{"compound": "Pr5Ir4Sn10", "space_group": "P4/mbm", "system": "tin-119 Mössbauer spectra", "method": "DFT-r2SCAN", "average isomer shift relative to CaSnO3 or SnO2 [mm/s]": 1.86}
{"compound": "Sc2Hf4Sn3N3", "space_group": "C2/c", "system": "tin-119 Mössbauer spectra", "method": "DFT-r2SCAN", "average isomer shift relative to CaSnO3 or SnO2 [mm/s]": 2.00}
{"compound": "Ni3GaSn5", "space_group": "C2/m", "system": "119Sn Mössbauer spectrum", "method": "DFT-r2SCAN", "average isomer shift relative to CaSnO3 or SnO2 [mm/s]": 2.27}
{"compound": "ordered Sn0.875Ge0.125O2", "space_group": "Immm", "system": "tin-119 Mössbauer spectra", "method": "DFT-r2SCAN", "average isomer shift relative to CaSnO3 or SnO2 [mm/s]": 0.04}